Calculated properties

* RuWO$_5$ in #4: r2SCAN+rVV10 net magnetic moment μ 0.00 Bohr magnetons per atom
* Mn2STe in Pmc21, on the lattice of Mg2STe: HSE net magnetic moment μ 2.50 Bohr magnetons per atom
* MnNi2Rh3 in Cmmm: r²SCAN net magnetic moment μ 0.00 Bohr magnetons per atom
* cubic BaNiO3 (barium nickelate) in Pm-3m: r²SCAN net magnetic moment μ 0.29 Bohr magnetons per atom
* PaPu$_6$O$_{12}$ in #148: r2SCAN+U net magnetic moment μ 1.53 Bohr magnetons per atom
* V2Co3Pt4 in C2/m: r²SCAN net magnetic moment μ 0.46 Bohr magnetons per atom
* monoclinic Cs2EuP2O7 in C2/c, monoclinic: r²SCAN net magnetic moment μ 0.58 Bohr magnetons per atom
* Hf$_3$Co$_4$Ru$_2$Sn$_3$ in #139: r²SCAN net magnetic moment μ 0.33 Bohr magnetons per atom
* La$_2$GaAl$_3$ in #187: r²SCAN net magnetic moment μ 0.00 Bohr magnetons per atom
* rutile IrO$_2$: r²SCAN net magnetic moment μ 0.00 Bohr magnetons per atom
* Ca$_5$Pd$_3$Te$_2$ in #63: r²SCAN net magnetic moment μ 0.00 Bohr magnetons per atom
* Ba$_4$Ni$_3$CoS$_8$ in #38: r²SCAN net magnetic moment μ 0.00 Bohr magnetons per atom
* Ag$_2$CdGeSe$_2$S$_2$ in #42: r²SCAN net magnetic moment μ 0.00 Bohr magnetons per atom
* CaFeC in #129: r2SCAN+rVV10 net magnetic moment μ 0.00 Bohr magnetons per atom
* CsNp(SO$_4$)$_2$ in #14: r²SCAN net magnetic moment μ 0.33 Bohr magnetons per atom
* HBO2 in P1: r²SCAN net magnetic moment μ 0.00 Bohr magnetons per atom